DFT results

Crystal  Symmetry  Method  Result
Bi2ZnZr6  P-62m  PBEsol  cell volume V (9 atoms) 197.7 Å³
CdPbSnS3  Pmn21  r2SCAN  cell volume V (12 atoms) 290.7 Å³
PtZrHfS3Se3  Cm  rev-vdW-DF2  cell volume V 399.9 Å³; number of formula units Z 2
Sn2Ge4TeSe5  P1  PBEsol  cell volume V (12 atoms) 290.9 Å³; volume per atom 24.24 Å³
TiMo7  P2/m  PBE  cell volume V (Z = 1) 126.0 Å³
Ca2AgKCl6  Pmc21  r²SCAN+rVV10  cell volume V (Z = 2) 519.6 Å³
Ti4CN  Cmmm  r2SCAN  cell volume V (12 atoms) 152.2 Å³; volume per atom 12.68 Å³
V2MoRh9  R3m  r2SCAN  cell volume V (hexagonal axes) 491.0 Å³; number of atoms in the cell 36; volume per atom 13.64 Å³
Ta10TiZr  C2/m  SevenNet-l3i5 (machine-learned potential)  cell volume V 445.1 Å³; number of formula units Z 2; volume per atom 18.54 Å³
Bi2PdLi  P-3m1  r2SCAN  cell volume V 93.40 Å³; number of atoms in the cell 4
VNiLiO4  P4122  r²SCAN+U  cell volume V (Z = 4) 275.2 Å³
Ba2N  R-3m  PBEsol  cell volume V (hexagonal axes, Z = 3) 303.8 Å³
IrSr2  C2/m  r2SCAN  cell volume V (Z = 4) 381.6 Å³; volume per atom 31.80 Å³
NaN2HO6  C2/c  r2SCAN  cell volume V 452.4 Å³; number of atoms in the cell 40
(C6H12N10)Cl2  P-1  r²SCAN+rVV10  cell volume V (Z = 1) 299.7 Å³
HgMgS2  R-3m  PBEsol  cell volume V (hexagonal axes) 286.3 Å³; number of formula units Z 3; volume per atom 23.86 Å³